Compound & Space group & Method & Remark & Linear specific heat coefficient γ [mJ/(mol K²)] \\
\hline
tetragonal Co$_3$FeSc$_4$ & I4/mmm & PBEsol+DMFT & - & 12.480 \\
tetragonal CrN$_4$Ta$_4$W$_3$ & I4mm & PBEsol+DMFT & doubtful: the k-mesh, or the interpolation on it, may be too coarse & 9.40 \\